Calculated properties

TaRhCuNi3 (R3m) was studied in r2SCAN+rVV10, where its density of states within about 0.4 eV of the Fermi level equals 0.909 states/eV per atom.